First-principles data

compound  space group  case  method  remark  result  observed
Rb2IBr8  P-1  -  r²SCAN+rVV10 shifted to the HSE06 gap  -  refractive index in the long-wavelength limit 2.82; high-frequency dielectric constant 7.94; long-wavelength Δn 1.334; birefringence at 589 nm 2.320; lowest photon energy with direct absorption coefficient α_dir ≥ 1 μm⁻¹ 0.76 eV; calculated onset–gap separation (E_onset − E_gap) 0.04 eV  -
Ag2ZnSiS4  I-4  -  HSE06+D3  -  calculated bandgap energy 2.95 eV  Ag2ZnSiS4 (Pc): optical gap = 3.28 eV
CaCo4As2 (calcium cobalt arsenide)  P4_2/mnm  -  r2SCAN  -  3d-projected local density of states at the Fermi level per eV per calcium atom 0.18; 3d-projected local density of states at the Fermi level per eV per cobalt atom 0.93; 4s-projected local density of states at the Fermi level per eV per arsenic atom 0.020; 4p-projected local density of states at the Fermi level per eV per arsenic atom 0.35  -
BaPdAs2 (barium palladium arsenide)  Cmcm  -  r2SCAN  -  imaginary part of the interband dielectric function at 3 eV 7.9; imaginary part of the interband dielectric function at 5 eV 7.1  -
CoCl2·2H2O  C2/m  -  r²SCAN+U+rVV10  -  Néel temperature T_N 12 K; mean-field critical temperature 24 K; T_CW 9.6 K; energy span of the magnon dispersion 8.4 meV; maximum magnon velocity 0.95 km/s; smallest spin wave velocity 0.42 km/s  Néel temperature = 17.5 K
YbMo6Se8 (ytterbium molybdenum selenide)  R-3  -  HSE06  -  magnitude of the largest Mo magnetic moment within atomic spheres 0.16 μ_B  -
TiSn3S6Se2  P3m1  neutral point defect V_{S} (site 4 of 6), 36-atom cell  rVV10  doubtful: the moment doesn't fit the electron count, so bands are partly filled on this k-mesh  calculated energy gap between occupied and unoccupied states 0.000 eV  -
Sc3Si5 on Cd2SeTe(110)  -  -  r2SCAN  -  areal energy density of the interface 0.13 J/m2  -
interface between GaO1.09N0.27 and GaN  -  -  r²SCAN with hybrid band edges  a learned potential made the glass; this method failed a lab check: barrier for electrons  CBM of GaO1.09N0.27 relative to GaN 0.178 eV  -
PbCoPaO5 (lead cobalt protactinium oxide)  C2/c  -  r²SCAN+U  -  magnitude of the Co spin magnetic moment with spin-orbit coupling 2.85 μ_B  -
Pd5InS (palladium indium sulfide)  P4/mmm  -  r2SCAN  -  Fermi-level density of states 0.45 per eV per atom  -
CaMg2AgIn4 intermetallic  R-3m  -  r2SCAN  -  perceptual lightness L* 88; CIE 1976 a* coordinate 4; b* 0.00; chroma (C*_ab) 4  -
Ca3Ir2Si3 (calcium iridium silicide)  Pnma  -  r2SCAN  -  density of states at the Fermi level with spin-orbit coupling 0.50 per eV per atom; cohesive energy per atom with spin-orbit coupling (SOC) 4.93 eV/atom  -
Fe13Ge2 (iron germanide)  C2/m  (312) surface  r2SCAN  -  WF 4.68 eV  -
Zr3PTe3  P2_1/m  -  r²SCAN+rVV10  -  volume 25.2 Å³/atom  -
Ru2ZrSi (ruthenium zirconium silicide)  Fm-3m  -  r2SCAN  -  mean Ru on-site force constant 223 N/m; mean Zr on-site force constant 281 N/m; mean Si on-site force constant 116 N/m  -
(10-12)-oriented NiAs-type CrTe surface  -  terminated by Te over 2 Cr  r2SCAN  -  WF 4.27 eV  -
Ac2Au3Al4Sn intermetallic  P-4m2  -  r2SCAN  -  number of 3p electrons per aluminum atom in filled states 2.2; barycentre of the filled part of the Al 3p band referenced to the Fermi energy -3.29 eV; number of 5s electrons per tin atom in filled states 1.2; barycentre of the filled part of the Sn 5s band referenced to the Fermi energy -8.03 eV; number of 5p electrons per tin atom in filled states 2.7; barycentre of the filled part of the Sn 5p band referenced to the Fermi energy -3.70 eV  -
Ca3BiP (calcium bismuth phosphide)  Pnma  holes  HSE06+SOC  -  Seebeck coefficient S at T = 600 K and doping concentration 1e+18 cm⁻³ 523 uV/K; Seebeck coefficient S at T = 600 K and doping concentration 1e+19 cm⁻³ 330 uV/K; Seebeck coefficient S at T = 600 K and doping concentration 1e+20 cm⁻³ 171 uV/K; Seebeck coefficient S at T = 600 K and doping concentration 1e+21 cm⁻³ 50 uV/K  -
Bi2AsS2  C2/m  (20-3) surface, ending in S over S and As  r²SCAN+rVV10  -  isotropic surface stress f (tensile positive) 0.2 N/m  -
TaNTe  R-3m  -  HSE06  -  calculated bandgap energy 0.00 eV  -
ScHf4Ti intermetallic  C2  -  r2SCAN  -  imaginary part of the interband dielectric function at 3 eV 17; imaginary part of the interband dielectric function at 5 eV 7.1  -
BaSrMgAs2  Cmc21  -  r²SCAN+rVV10  -  B_0 41 GPa  -
RhCuTe4 (rhodium copper telluride)  P2/m  -  HSEsol  -  wavenumber of the lowest-lying optical phonon at the Brillouin zone centre (negative if imaginary) 64.27 cm⁻¹  -
HfTi4Mn intermetallic  C2/m  -3.6% biaxial strain in the (001) plane, other dimensions held  PBEsol  -  calculated bandgap energy 0.00 eV  -
Li2PbCdO4 (lithium lead cadmium oxide)  I-42m  -  r²SCAN shifted to the HSE06 gap  -  ordinary refractive index at 589 nm 2.52; real part of the refractive index for E ∥ c at 589 nm 2.61  -
HfZr3O8  P1  Nb on Zr's site, site 1a at 0.53 1.0 0.5  HSE06  -  full width at half maximum of the emission band at 300 K for hole capture at charge 0 0.68 eV  -
HgGa4Sb4Te  R3m  point defect V_{Hg}  HSE06  -  (0/1−) defect level above the top of the valence band 0.02 eV; (0/1−) defect level below the bottom of the conduction band 0.55 eV; (1−/2−) defect level above the top of the valence band 0.08 eV; (1−/2−) defect level below the bottom of the conduction band 0.49 eV  -
Rb2CaZn2O4 (rubidium calcium zinc oxide)  C2/m  -  r2SCAN  -  calculated smallest direct gap 2.55 eV  -
Mg4ZnS4Te  I-4  -  SevenNet-l3i5 (machine-learned potential)  -  elastic stiffness coefficient c44 25.71 GPa; highest Γ-point phonon frequency of the simulation cell 331.4 cm⁻¹; energy of mixing ΔE_mix (reference states: Zn5S4Te and Mg5S4Te, both in space group I-4) 16.60 meV/atom; Voigt-Reuss-Hill Poisson ratio ν_VRH 0.337; v_L (polycrystal) 5.179 km/s; polycrystalline shear wave velocity 2.568 km/s  -
Ti3Ta4Nb4 intermetallic  C2/m  -  r2SCAN  -  perceptual lightness L* 75; CIE 1976 a* coordinate 6; b* -1; chroma (C*_ab) 6  -
La2AuC2 (lanthanum gold carbide)  C2/c  -  r2SCAN  -  formation enthalpy -0.53 eV/atom  -